Crystal; Symmetry; Theory; Remark; Result
α-Bi2O3; -; r2SCAN; -; total magnetic moment per formula unit 0.00 μ_B
BiCu3F12Rb2; C2/m, no. 12; r2SCAN+U; -; total spin moment per formula unit 0.00 μB
La4OSn2; I4/mmm, no. 139; r2SCAN; -; net magnetic moment 1.5 μB per formula unit
calcium ferrite-type O4Sm2Sr; -; HSE06; 4f moments left out; magnetic moment 0.00 μB/formula unit
Fe3Pt2Si2; C2/m, no. 12; AM05; another spin order may be lower; net moment per formula unit 6.56 μB
CuFe2O8Sr3; Pmmm, no. 47; optB88-vdW; other calculations of this phase find no net moment; magnetic moment 7.19 μB/formula unit
Ca3Mo2O7; Cmc2_1, no. 36; r2SCAN; -; magnetic moment per formula unit 0.00 μB
BiSTe; P2_1/c, no. 14; r2SCAN+rVV10; -; magnetic moment per formula unit 0.00 μB
LaO6OsRa2; Fm-3m, no. 225; HSE06; not the ground state; net magnetic moment 3.0 μB per formula unit
In2Sn2Te3; R-3m, no. 166; r2SCAN+rVV10; -; total magnetic moment per formula unit 0.00 μB
EuPd3S4; Pm-3n, no. 223; r2SCAN; -; total spin moment 6.57 μB/formula unit
Ba2BiC; Cc, no. 9; r2SCAN; -; magnetic moment 0.00 μB per formula unit
Al2LiTa; P4/mmm, no. 123; PBEsol; -; net moment per formula unit 0.00 μB
Ge6NSc10; P-31m, no. 162; r2SCAN; -; net moment per formula unit 0.00 μB
Cl6Mo2Se6W3; P31m, no. 157; r2SCAN+rVV10; -; magnetic moment 6.00 μB per formula unit
Ba2Fe2GeO7; P21; r2SCAN+U; -; total magnetic moment 0.00 μB per formula unit